Simulation summary

Crystal & Space group & Method & Volume of the conventional unit cell (Z = 2) [Å³] \\
\hline
GaTaF6 & P42/mcm & r2SCAN+rVV10 & 255.4 \\